crystal, space group, system, method, result
C34H30O8, P-1, -, r2SCAN+rVV10, mean Bader charge (C) 0.23 e; mean Bader charge (H) 0.06 e; mean Bader charge (O) -1.19 e
KAgCoBr4, I-4, -, r2SCAN+U+rVV10 shifted to the HSE06 gap, onset of direct absorption at 1 per μm 3.60 eV; calculated onset above band gap 0.21 eV; onset of direct absorption at 10 per μm 4.08 eV; direct absorption at 589 nm 0.00 per μm; efficiency of an ideal solar cell 0.5 μm thick by direct absorption 0.8 %
CoPd2, Immm, spins parallel, GGA-PBEsol, lattice constant a 2.679 Å; lattice constant b 3.702 Å; lattice constant c 8.083 Å; density 11.26 g/cm³; mean distance to the nearest neighbour 2.620 Å
C10H18CaO5, P-1, -, r2SCAN+rVV10, field gradient Vzz (Ca) -2.05 ×10²¹ V/m²; field gradient's asymmetry (Ca) 0.99; quadrupole coupling size (Ca) 2.02 MHz; highest NQR line (Ca) 0.387 MHz
Hf3Rh6Zn2Ga, Immm, -, HSE, volume 15.2 Å³/atom
Y2WO6, P2_12_12_1, -, r²SCAN, electron effective mass 11.00 m_e
AlPS4, P-42c, "S vacancy, in the growth that favours it most", r2SCAN+rVV10 with HSE06 band edges, formation energy with Fermi level at valence band top (charge 0) 1.69 eV; formation energy with Fermi level at valence band top (charge -1) 4.48 eV; formation energy with Fermi level at valence band top (charge -2) 6.99 eV
C4H6O3, P2_1/c, -, r2SCAN+rVV10, electron effective mass 2.80 m_e